DFT results

compound  symmetry  case  method  result
CoNi2PdN  P4/mmm  -  r2SCAN  formation energy relative to the convex hull 1 meV per atom; E_coh per atom 4.60 eV atom⁻¹; density of states at the Fermi energy 0.82 per eV per atom; γ_bare 9.60 mJ/(mol K²); density 9.14 g cm⁻³
ScNi4As2  P42/mnm  -  PBEsol+DMFT  Sommerfeld constant 12.341 mJ/(mol K²)
YHf2Cu4Si4  Immm  -  r2SCAN  formation energy relative to the convex hull 52 meV per atom; E_coh per atom 5.23 eV atom⁻¹; density of states at the Fermi energy 0.38 per eV per atom; γ_bare 9.8 mJ/(mol K²); density 8.07 g cm⁻³; spin-orbit-corrected formation energy per atom -0.583 eV atom⁻¹
Pd6Pt5Cu  Cmmm  -  r2SCAN  formation energy relative to the convex hull 22 meV per atom; E_coh per atom 4.79 eV atom⁻¹; density of states at the Fermi energy 1.61 per eV per atom; γ_bare 45.6 mJ/(mol K²); density 15.69 g cm⁻³; spin-orbit-corrected formation energy per atom -0.053 eV atom⁻¹
Hf5TaRu6  Immm  -  r2SCAN  formation energy relative to the convex hull 12 meV per atom; E_coh per atom 7.24 eV atom⁻¹; density of states at the Fermi energy 0.35 per eV per atom; γ_bare 9.8 mJ/(mol K²); density 13.98 g cm⁻³; spin-orbit-corrected formation energy per atom -0.790 eV atom⁻¹
MgGaAl6  Amm2  -  r2SCAN  formation energy relative to the convex hull 66 meV per atom; E_coh per atom 3.24 eV atom⁻¹; density of states at the Fermi energy 0.33 per eV per atom; γ_bare 6.24 mJ/(mol K²); density 3.19 g cm⁻³
CrIrCo  P21/m  -  PBEsol+DMFT  Sommerfeld constant 8.982 mJ/(mol K²)
Y2Fe3Al  R-3m  -  PBEsol+DMFT  Sommerfeld constant 149.34 mJ/(mol K²)
CuPt2F12  P-1  -  r2SCAN+rVV10  heat capacity C_v at 50 K 61 J/(mol K); heat capacity C_v at 100 K 147 J/(mol K); heat capacity C_v at 200 K 252 J/(mol K); heat capacity C_v at 298 K 303 J/(mol K); heat capacity C_v at 600 K 352 J/(mol K); heat capacity C_v at 1000 K 366 J/(mol K)
V3NiN  Pm-3m  on the lattice of V3PtN  PBEsol+DMFT  Sommerfeld constant 18.875 mJ/(mol K²)
V2CrCo  P4/mmm  -  PBEsol+DMFT  Sommerfeld constant 16.616 mJ/(mol K²)
Sc3PdAu2In3  P-62m  -  r2SCAN  S_vib(50 K) 48.6 J/(mol K); S_vib(100 K) 136.8 J/(mol K); S_vib(200 K) 267.3 J/(mol K); S_vib(298 K) 351.0 J/(mol K); S_vib(600 K) 504.9 J/(mol K); S_vib(1000 K) 619.2 J/(mol K)